Computed values

Task: estimate the BLYP result for fluorite-type SrF2.
Answer: volume of the unit cell (Z = 4) 207.4 Å³

Task: estimate the PBE result for Pb3 S1 Se1 Te1 in Cm, no. 8.
Answer: cell volume V (12 atoms) 379.0 Å³ and volume per atom 31.58 Å³

Q: What does rVV10 give for CrSBr in Pmmn?
A: The unit cell volume is 135.2 Å³ and the number of formula units Z is 2.

Q: What does PBEsol give for Al1 In1 N3 Y1 in C2/m, no. 12?
A: The volume of the unit cell (Z = 4) is 288.1 Å³ and the volume per atom is 12.00 Å³.

Q: What does HSE06 give for Cd2 Hg6 Sr1 in Immm, no. 71?
A: The unit cell volume (Z = 2) is 471.3 Å³ and the volume per atom is 26.18 Å³.

Task: estimate the LDA result for In2 N1 O1 Sc4 Zr2 in I4/mmm, no. 139.
Answer: cell volume (Z = 2) 336.3 Å³

Task: estimate the PET-OMat-S (machine-learned potential) result for Fe1 Mn1 Ni9 Pt1 in Amm2, no. 38.
Answer: conventional cell volume (24 atoms) 275.7 Å³ and volume per atom 11.49 Å³

Q: What does HISS+SOC give for Cd1 Te4 Zn3 in Amm2, no. 38?
A: The unit cell volume is 506.2 Å³ and the number of formula units Z is 2.

Q: What does r²SCAN give for In2 Sr3 in I4/mmm, no. 139?
A: The unit cell volume is 378.9 Å³ and the number of atoms in the cell is 10.

Task: estimate the r2SCAN+rVV10 result for Al(OH)3 in P1.
Answer: volume of the conventional unit cell 102.9 Å³ and number of formula units Z 2

Task: estimate the r²SCAN result for K17 Pb2 in C2/m, no. 12.
Answer: unit cell volume 2646 Å³, number of atoms in the cell 38 and volume per atom 69.62 Å³

Q: What does SevenNet-l3i5 (machine-learned potential) give for As3 Fe2 Mn3 Ru1 in Amm2, no. 38?
A: The unit cell volume (18 atoms) is 244.4 Å³ and the volume per atom is 13.58 Å³.

Q: What does rev-vdW-DF2 give for C3 Ge1 Sn4 in P3m1, no. 156?
A: The volume of the conventional unit cell is 152.0 Å³, the number of atoms in the cell is 8 and the volume per atom is 18.99 Å³.

Task: estimate the rev-vdW-DF2 result for Nb1 S6 Ta1 in Pm, no. 6.
Answer: volume of the unit cell (8 atoms) 144.4 Å³

Q: What does MACE-MPA-0 (machine-learned potential) give for Hf3 O1 in R-3c, no. 167?
A: The unit cell volume (hexagonal axes) is 410.6 Å³, the number of formula units Z is 6 and the volume per atom is 17.11 Å³.

Task: estimate the r²SCAN result for Ca2 Nb1 O6 Sc1 in Fm-3m, no. 225.
Answer: unit-cell volume 512.8 Å³ and number of atoms in the cell 40

Q: What does r2SCAN+D3(BJ) give for Al1 F1 S1 in P3m1, no. 156?
A: The volume of the conventional unit cell (Z = 1) is 56.78 Å³.

Task: estimate the r²SCAN result for Pb8 S1 Se6 Te1 in Cmmm, no. 65.
Answer: conventional cell volume 951.7 Å³ and number of atoms in the cell 32

Q: What does PBE+D3 give for Al1 Sb1 in F-43m, no. 216?
A: The volume of the unit cell (8 atoms) is 238.2 Å³.

Task: estimate the PET-OMat-S (machine-learned potential) result for Ba1 Cu3 Pd2 in P6/mmm, no. 191.
Answer: cell volume V 109.6 Å³, number of atoms in the cell 6 and volume per atom 18.27 Å³

Q: What does r²SCAN give for HfCo2B2 in I4/mmm?
A: The unit cell volume (10 atoms) is 100.0 Å³.

Task: estimate the PBEsol result for Cd1 Hg1 Se5 Te3 Zn6 in Cm, no. 8.
Answer: unit cell volume 828.9 Å³, number of formula units Z 2 and volume per atom 25.90 Å³

Task: estimate the PET-OMat-S (machine-learned potential) result for fct PtFe (remark: not the ground state).
Answer: volume of the conventional unit cell 27.97 Å³ and number of formula units Z 1

Q: What does optB88-vdW give for Sb2Te3 in R-3m?
A: The volume of the conventional unit cell (hexagonal axes, 15 atoms) is 515.7 Å³.